DFT results

1. hexagonal C (0001) on cubic CdSe (110): r2SCAN+rVV10 (remark: this method failed a lab check: work of separation) ideal work of separation 0.22 J/m²